According to HSE06, LaScPtSi2 (I-4m2, No. 119) (remark: doubtful: it includes the strain energy of another functional's geometry) has an E_form of -1.12 eV/atom.